{"formula": "Sc2Mg3Fe2", "sg": "Cmmm", "xc": "DFT (r2SCAN)", "site-averaged Fe spin moment (incl. induced contributions) [μB]": 1.72}
{"formula": "AgMn2Br6", "sg": "P-31m", "xc": "DFT (r2SCAN)", "site-averaged Mn spin moment (incl. induced contributions) [μB]": 4.49}
{"formula": "YTi2Ge2", "sg": "I4/mmm", "xc": "DFT (r2SCAN)", "site-averaged Ti spin moment (incl. induced contributions) [μB]": 0.90}
{"formula": "OsBr2F2", "sg": "Cmmm", "xc": "r²SCAN+rVV10", "site-averaged Os spin moment (incl. induced contributions) [μB]": 2}
{"formula": "Cu2MnSnSeS3", "sg": "Cm", "xc": "DFT (r2SCAN)", "site-averaged Mn spin moment (incl. induced contributions) [μB]": 5}
{"formula": "Pb2CrCl6", "sg": "P2_1/c", "xc": "r²SCAN+U+rVV10", "site-averaged Cr spin moment (incl. induced contributions) [μB]": 4}
{"formula": "C14H12CoN2O10", "sg": "P-1", "xc": "r²SCAN+rVV10", "site-averaged Co spin moment (incl. induced contributions) [μB]": 3}
{"formula": "CoFeAlO4", "sg": "P4_122", "xc": "DFT (r2SCAN)", "site-averaged Co spin moment (incl. induced contributions) [μB]": 2.86, "site-averaged Fe spin moment (incl. induced contributions) [μB]": 4.85}
{"formula": "Ba2MnInS5", "sg": "Cmc2_1", "xc": "r²SCAN+rVV10", "site-averaged Mn spin moment (incl. induced contributions) [μB]": 4}
{"formula": "EuNi2Si2", "sg": "I4/mmm", "xc": "r²SCAN+U", "site-averaged Eu spin moment (incl. induced contributions) [μB]": 7.35}
{"formula": "ordered YMg0.5Zn0.5", "sg": "P4/mmm", "xc": "DFT (r2SCAN)", "site-averaged Y spin moment (incl. induced contributions) [μB]": 0.17}
{"formula": "Cs3NaV2Cl9", "sg": "C2/m", "xc": "r²SCAN+U+rVV10", "site-averaged V spin moment (incl. induced contributions) [μB]": 2.5}